DFT results

With PBEsol, we obtain for AlInPAs (Cc) a unit-cell volume of 383.6 Å³, a number of formula units Z of 4 and a volume per atom of 23.98 Å³.